| formula | symmetry | functional | result |
|---|---|---|---|
| Ti2PtAg | P4/mmm | RPBE | unit cell volume 67.19 Å³; number of atoms in the cell 4 |
| CsCl-type CsBr | Pm-3m | AM05 | unit-cell volume 81.95 Å³; number of atoms in the cell 2; volume per atom 40.97 Å³ |